DFT results

At the r²SCAN level, Hf2Pd3 (space group I4/mmm) shows a crystal density of 12.92 g/cc, an E_coh of 5.78 eV/atom and a N(EF) of 0.458 per eV per atom.
According to r²SCAN, AgGdIn (space group P6̄2m) has a crystal density of 8.90 g/cc, an E_coh of 3.56 eV/atom and a N(EF) of 0.47 per eV per atom.